Simulation summary

At the DFT-r2SCAN level, CaWN3 (space group C2/m, no. 12) shows a calculated band-gap energy of 0.85 eV.
At the DFT-r2SCAN level, Li2O2 (space group R3m) shows a ⟨q_Bader⟩(Li) of 0.89 e and a ⟨q_Bader⟩(O) of -0.89 e.
According to DFT-r2SCAN, CsB5O8 (space group Pnma, no. 62) has an average Bader volume per Cs atom of 34.5 Å3, an average Bader volume per B atom of 1.4 Å3 and an average Bader volume per O atom of 14.9 Å3.
At the r2SCAN+rVV10 shifted to the HSE06 gap level, AuRhCl4 (space group C2/c, no. 15) shows a refractive index at 22° from [001] at a wavelength of 589 nm of 2.22, a b-axis refractive index at 589 nm of 2.22 and a refractive index at 589 nm for light polarized at 22° to a of 2.38.
At the PET-OMAD-S (machine-learned potential) level, YGaH6 (space group R-3m) (+2% biaxial strain in the (0001) plane, other dimensions held) shows a strain energy of 3.580 meV atom⁻¹ and a direction-averaged in-plane stress σ_ip (positive for tension) of 3.484 GPa.
According to DFT-r2SCAN, YFe4Ge2 (space group P4_2/mnm, no. 136) has an Y RMS displacement per axis at 0 K of 0.038 Å, a Fe RMS displacement per axis at 0 K of 0.045 Å and a Ge RMS displacement per axis at 0 K of 0.040 Å.
According to DFT-r2SCAN, HfNi4Ga3 (space group P4/mmm, no. 123) has a L* of 74, a CIE 1976 a* coordinate of -3, a b* value of 1 and a CIELAB chroma C* of 3.
At the r2SCAN with HSE06 band edges level, a Sr-on-Zn antisite defect in Sr9Cu2Zn4O14 (space group C2/m, no. 12) (lattice site 4i, frac. coords [0.4, 0, 0.46]) shows a donor level (+/0) above E_v of 0.76 eV and a donor level (+/0) below E_c of 2.87 eV.
At the r2SCAN with the coupling to phonons level, Er2NiS (space group R-3m) (spin-orbit: if heavy) shows a Sommerfeld coefficient γ (r2SCAN, SOC-corrected where applicable) of 11.26 mJ/(mol K²).
According to r2SCAN+rVV10, C13H9Fe2NO6S (space group P-1, no. 2) has a formation energy from the elements of -0.34 eV atom⁻¹.
At the r2SCAN+rVV10 level, Ca2RhBi2 (space group C2/m, no. 12) shows a calculated band-gap energy of 0.00 eV.
According to SCAN, Hg7InS6Cl5 (space group P-1, no. 2) has a formation energy from the elements of -0.57 eV atom⁻¹.
At the r2SCAN+rVV10 with HSE06 band edges level, a Si-on-Se antisite defect in SnSiSe3 (space group P2_1/c, no. 14) (4e Wyckoff site, (x, y, z) = (0.51, 0.72, 0.81)) (remark: further charges may be stable) shows a donor level (+/0) above E_v of 0.27 eV, a donor level (+/0) below E_c of 1.94 eV, an acceptor level (0/-) above E_v of 0.88 eV, an acceptor level (0/-) below E_c of 1.33 eV, a double acceptor level (-/2-) above E_v of 1.01 eV and a double acceptor level (-/2-) below E_c of 1.20 eV.
At the DFT-r2SCAN level, Cu2SiS3 (space group Fdd2, no. 43) (at a temperature of 300 K) shows a phononic part of the thermal conductivity of 4.1 W m-1 K-1, an isotope-pure lattice thermal conductivity (LTC) of 4.1 W m-1 K-1, a phonon thermal conductivity for a grain size of 100 nm of 1.8 W m-1 K-1, a thermal diffusivity due to phonons of 2.0 mm²/s, a constant-volume heat capacity of 2.07 MJ/(m³ K) and a specific-heat-weighted anharmonic phonon linewidth in percent of frequency of 3.9. As measured, Cu2SiS3 (high-temperature form, Cmc21) has a thermal conductivity of 2.3 W/(m K) (300 K).
At the r2SCAN+rVV10 level, amorphous Si25.2La13O45.8N16.1 (remark: a learned potential made the glass; this method failed its lab check; its conductivities tend to be low) shows an Allen–Feldman thermal conductivity κ_AF at 300 K of 0.683 W m-1 K-1 and a 300 K thermal diffusivity of 0.347 mm²/s.
According to r2SCAN+rVV10, BiScTe3 (space group R3m) (at 600 K) has a median mean free path of heat-carrying phonons of 19 nm, a median heat-carrier speed of 1.5 km s⁻¹ and a median τ of heat-carrying phonons of 11 ps.
According to DFT-r2SCAN, a H–vacancy defect pair (H_i–Va_Hf) in ordered Hf0.5Zr0.5O2 (space group Pc, no. 7) (ordered alloy phase) (remark: the host may rearrange around v_Hf–H_i(+2); a lower state of v_Hf–H_i(+2) may be missing; the host may rearrange around v_Hf–H_i(+1)) has a double donor level (2+/+) above E_v of 0.03 eV.
At the DFT-r2SCAN level, VNiAu (space group I4mm) shows a formation energy from the elements of -0.11 eV atom⁻¹.
At the DFT-r2SCAN level, HfZrCSb (space group P6_3mc, no. 186) shows a N(E_F) with SOC of 0.46 per eV per atom.
At the r2SCAN+rVV10 with HSE06 band edges level, the CdSnP2(110)/InP(110) heterojunction shows a ΔE_v (CdSnP2 relative to InP) of 0.0387 eV and a ΔE_c (CdSnP2 relative to InP) of -0.144 eV.
According to DFT-HSE06, AlScIn2N4 (space group I4/mmm, no. 139) (external pressure of 8 GPa) has a lowest Γ-point phonon frequency excluding acoustic modes (imaginary reported as negative) of -147.0 cm^-1.
At the DFT-r2SCAN level, Pt12CuIn3 (space group P4/mmm, no. 123) shows an electric field gradient V_zz at Cu of 0.35 ×10²¹ V/m², a η_Q(Cu) of 0.00, an abs(C_Q) for Cu of 1.87 MHz and a maximum copper nuclear quadrupole resonance (NQR) frequency of 0.936 MHz.
At the HSE06 + SOC level, the Al0.375In0.625Sb/Ga0.4375In0.5625Sb heterojunction on InSb(001) (remark: a layer has next to no gap) shows a ΔE_c (Ga0.4375In0.5625Sb relative to Al0.375In0.625Sb) of -0.476 eV, a ΔE_v (Al0.375In0.625Sb relative to Ga0.4375In0.5625Sb) of -0.202 eV, a calculated E_g(Al0.375In0.625Sb) of 0.528 eV and a calculated E_g(Ga0.4375In0.5625Sb) of -0.149 eV.
At the r2SCAN with HSE06's shift level, amorphous Sn19.2In17O63.8 (remark: a learned potential made the glass) shows a refractive index n at λ = 633 nm of 2.108.